DFT results

orthorhombic Ga3SiCN3 [Pmn2_1], temperature: 300 by Boltzmann equation in PET-MAD, on a structure that the potential relaxed and DFT didn't → wave-like tunneling fraction of κ_L at room temperature from the Boltzmann transport equation with a machine learning potential 0.26 %, Γ_4ph/Γ_total of heat-carrying modes (300 K, BTE, ML potential) 3.1 %, phonon MFP at 50% of cumulative κ_L at room temperature from the Boltzmann transport equation with an MLIP 481.7 nm, aa component of the lattice thermal conductivity tensor at room temperature (phonon Boltzmann equation, ML interatomic potential) 139.05 W/m·K, bb component of the lattice thermal conductivity tensor at room temperature (BTE with MLIP force constants) 90.25 W/m·K, lattice contribution to the c-axis thermal conductivity at room temperature from Boltzmann transport theory with a machine learning potential (MLP) 107.06 W/m·K
rhombohedral Cd2Pt3O8 [R-3m], temperature: 300 by Boltzmann equation in PET-MAD, on a structure that the potential relaxed and DFT didn't → wave-like tunneling fraction of κ_L at room temperature from the Boltzmann transport equation with a machine learning potential 1.64 %, Γ_4ph/Γ_total of heat-carrying modes (300 K, BTE, ML potential) 5.0 %, phonon MFP at 50% of cumulative κ_L at room temperature from the Boltzmann transport equation with an MLIP 65.8 nm, aa component of the lattice thermal conductivity tensor at room temperature (phonon Boltzmann equation, ML interatomic potential) 19.60 W/m·K, bb component of the lattice thermal conductivity tensor at room temperature (BTE with MLIP force constants) 19.60 W/m·K, lattice contribution to the c-axis thermal conductivity at room temperature from Boltzmann transport theory with a machine learning potential (MLP) 8.89 W/m·K